Computed values

According to r2SCAN, a helium interstitial defect (He_i) in Bi3GaMo2O12 [P-4, tetragonal] has a He–host binding energy for a single guest atom of -0.37 eV, a relaxation volume Ω_rel of an interstitial helium atom of 6.8 Å³ and a difference in total cell magnetic moment (with minus without one interstitial He atom) of 0.00 Bohr magnetons.
At the r2SCAN level, a helium interstitial defect (He_i) in CrO5Ti [Cc, monoclinic] shows a He–host binding energy for a single guest atom of -0.43 eV, a relaxation volume Ω_rel of an interstitial helium atom of 10.6 Å³ and a difference in total cell magnetic moment (with minus without one interstitial He atom) of 0.00 Bohr magnetons.